* ordered Sr0.875Ca0.125TiO3 [Pm-3m, cubic]: r²SCAN field gradient Vzz (Ca) 0.00 ×10²¹ V/m², field gradient Vzz (Ti) -0.137 ×10²¹ V/m², field gradient's asymmetry (Ti) 0.00, quadrupole coupling size (Ti) 0.815 MHz, highest NQR line (Ti) 0.175 MHz
* BaCr10O15 [Cmce]: r2SCAN+U hole mass (along a) 12 m_e, hole mass (along b) 23 m_e, hole mass (along c) 24 m_e
* CdCN2 [I-42d, tetragonal]: revM11 calculated band gap 8.78 eV
* Ruddlesden-Popper Sr2IrO4: r²SCAN formation energy -2.19 eV/atom
* rock salt InAs [Fm-3m, cubic], under biaxial strain of +1% in the (001) plane: HSE06 density of states within about 0.2 eV of the Fermi level 0.500 states/eV per atom, mean Fermi velocity 8.734 10⁵ m/s, energy relative to the unstrained cell 2.428 meV/atom, mean in-plane stress, positive in tension 1.637 GPa
* CoPt2Ni [P2/m, monoclinic], under biaxial strain of -1.2% in the (001) plane: PBEsol lowest optical phonon at the zone centre (negative if imaginary) 69.11 cm⁻¹
* MgZn3Ga [P2_1/m, monoclinic]: r²SCAN shear modulus 18.3 GPa, Young's modulus 48.5 GPa, Poisson ratio 0.32, density 5.75 g/cm³, hydrostatic bulk modulus 30.7 GPa
* Sr3CaIrO6 [R-3c, rhombohedral]: r²SCAN mean linear thermal expansion at 300 K 11.8 ppm/K, mean linear thermal expansion from 300 to 1000 K 12.9 ppm/K, fully quasi harmonic thermal expansion at 300 K 12.5 ppm/K, electrons part of thermal expansion -0.1 ppm/K, mean Gruneisen parameter at 300 K 1.58, thermal pressure at 300 K 3.9 MPa/K
* body-centered tetragonal In (110) on top of half-Heusler LiZnN (110): r2SCAN+rVV10 (remark: this method failed a lab check: work of separation) work of separation 1.00 J/m²
* BaCa4Cu2N4 [P4/ncc, tetragonal]: r²SCAN bulk modulus 70 GPa
* Sc4RuCu2Ga [R-3m]: optB88-vdW density of states within about 0.4 eV of the Fermi level 0.616 states/eV per atom
* Li4MnFe3O8 [C2/m]: r2SCAN+U formation energy -1.97 eV/atom
* Ba2ZrSnN4 [I-4, tetragonal]: r²SCAN lowest optical phonon at the zone centre (negative if imaginary) 96.98 cm⁻¹, mean electronic relative permittivity 5.968, long-wavelength refractive index (mean over directions) 2.443, birefringence (extraordinary less ordinary index) -0.150
* HoNiGa4 [Cmcm, orthorhombic]: r²SCAN interband ε2 (3 eV) 19, interband ε2 (5 eV) 8.0
* amorphous O0.5714In0.1429Ga0.1429Zn0.1429, missing In atom, site average: HSE06 (remark: this method missed its lab check; a learned potential made the glass; often inside a band) vertical level above valence band (charge -2 to -3) 3.20 eV, vertical level below conduction band (charge -2 to -3) -0.51 eV
* C10H10N6O [C2/c, monoclinic]: r2SCAN+rVV10 hole mass (at 5° from c) 2.8 m_e, hole mass (at 5° from the normal to the bc plane) 3.2 m_e, hole mass (along b) 7.5 m_e
* Rb2NaNpCl6 [P2_1/c, monoclinic]: r2SCAN+rVV10 formation energy -2.37 eV/atom
* Ni5Pd2 (130) [Ibam, orthorhombic]: r²SCAN surface energy 1.74 J/m2
* CaIn5Bi2 [Pbam, orthorhombic]: r2SCAN+rVV10 states at Fermi level with spin-orbit coupling 0.33 per eV per atom
* C21N (001) [P-1, triclinic]: r2SCAN+rVV10 work function 3.53 eV
* Sr3B6O11F2 [P2_1, monoclinic]: r2SCAN with spin–orbit coupling valence spin splitting 0.00 meV, conduction spin splitting 0.00 meV
* Cs2SiS3 [C2/m, monoclinic]: r2SCAN+rVV10 elastic constant (C46) 0.4 GPa
* MgHg2Se3 [P6_3mc, hexagonal]: PET-MAD-S 1.6 (machine-learned potential) shear modulus (Hill average) 15.44 GPa, Young's modulus (Hill average) 41.72 GPa, elastic constant C11 68.04 GPa, elastic constant C12 39.55 GPa, elastic constant C13 32.15 GPa, elastic constant C33 77.80 GPa
* Sn3SeS3 [P2_1/m, monoclinic], for T = 300 K: r2SCAN+rVV10 lattice thermal conductivity (b) 1.8 W/(m K)
* LaYSn6 [P4/mmm, tetragonal]: r²SCAN (remark: metallic, and in good metals electrons carry most of the heat) bulk over shear modulus 2.77, longitudinal sound speed 3.51 km/s, transverse sound speed 1.73 km/s, mean sound speed 1.95 km/s, Debye temperature 194 K, minimum lattice thermal conductivity 0.43 W/(m K)
* Ni2Pt6Al [P42/mnm]: r²SCAN sizes of spin moments (with spin-orbit coupling, Ni) 0.87 μB, sizes of spin moments (with spin-orbit coupling, Pt) 0.13 μB, net spin moment (with spin-orbit coupling) 2.32 μB per formula unit
* CsHgInCl6 [P312, trigonal]: PBEsol elastic constant C33 16.52 GPa, elastic constant C44 5.84 GPa, Poisson's ratio (Hill average) 0.358, longitudinal speed of sound in a polycrystal 2.487 km/s, transverse speed of sound in a polycrystal 1.171 km/s, elastic Debye temperature 121.5 K
* PbTe3 [P2_1/m, monoclinic]: HSE06 calculated band gap 0.51 eV
* Sr2ZnP2 [Cmc2_1, orthorhombic]: r2SCAN+rVV10 shifted to the HSE06 gap refractive index at 589 nm (along a) 3.31, refractive index at 589 nm (along b) 3.32, refractive index at 589 nm (along c) 3.38
* ordered Rb0.5K1.5S [P-4m2, tetragonal], constrained to the CsK3S2 lattice: DD-RSH-CAM calculated smallest direct gap 4.311 eV
* Fr2NaScI6 [Fm-3m, cubic]: r2SCAN+rVV10 shifted to the HSE06 gap refractive index at long wavelengths 1.96, electronic permittivity 3.86, refractive index at 589 nm 2.05, Abbe number 15, onset of direct absorption at 1 per μm 3.54 eV, calculated onset above band gap 0.16 eV
* Ti6C4As [Cmcm, orthorhombic]: r²SCAN mean Bader basin volume (Ti) 9.2 Å³, mean Bader basin volume (C) 13.3 Å³, mean Bader basin volume (As) 22.7 Å³